compound  space group  case  functional  result
cubic TiS2  Fd-3m  -  HSEsol  lowest ω_opt(Γ) (< 0 if imaginary) -79.61 cm-1
tetragonal LiScO2  I41/amd  on the lattice of LiAlO2  HSE06 hybrid DFT  calculated bandgap energy 5.04 eV
monoclinic TlHgSbS3  P21/m  -  r²SCAN+rVV10  V_zz at the Tl nucleus 5.91 ×10²¹ V/m²; V_zz at the Sb nucleus -23.7 ×10²¹ V/m²; asymmetry parameter of the electric field gradient at Sb 0.01; unsigned quadrupole coupling constant (QCC) of Sb 311 MHz; highest nuclear quadrupole resonance frequency of antimony 93.3 MHz
monoclinic CsBeH3  C2/m  -  r2SCAN meta-GGA  V_zz at the Cs nucleus -3.59 ×10²¹ V/m²; asymmetry parameter of the electric field gradient at Cs 0.92; unsigned quadrupole coupling constant (QCC) of Cs 0.298 MHz; highest nuclear quadrupole resonance frequency of cesium 0.058 MHz; V_zz at the Be nucleus 0.68 ×10²¹ V/m²; asymmetry parameter of the electric field gradient at Be 0.34